{"compound": "Hf2SSe5Sn", "space_group": "P3m1", "method": "rev-vdW-DF2", "cell volume V (9 atoms) [Å³]": 224.5}
{"compound": "BaIn4Sn", "space_group": "P6/mmm", "method": "r2SCAN meta-GGA", "cell volume V [Å³]": 178.1, "number of formula units Z": 1, "volume per atom [Å³]": 29.69}
{"compound": "ZrTi3Si8", "space_group": "C222", "method": "PET-OMat-S (machine-learned potential)", "volume of the conventional unit cell (24 atoms) [Å³]": 355.9}
{"compound": "BeCuLi4Si2", "space_group": "P-6m2", "method": "r2SCAN meta-GGA", "cell volume [Å³]": 115.0, "number of formula units Z": 1}